Task: estimate the G0W0 with the Bethe-Salpeter equation (from r²SCAN) result for BaSr2MgSi2O8 (space group P-3m1) (remark: estimated for the indirect exciton, with the direct one at 7.43 eV).
Answer: calculated optical gap E_opt from G_0W_0 plus the Bethe-Salpeter equation 7.24 eV

Task: estimate the G0W0 with the Bethe-Salpeter equation (from r²SCAN) result for thorium nitride iodide (space group Pnma) (remark: estimated for the indirect exciton, with the direct one at 4.25 eV).
Answer: calculated optical gap E_opt from G_0W_0 plus the Bethe-Salpeter equation 3.93 eV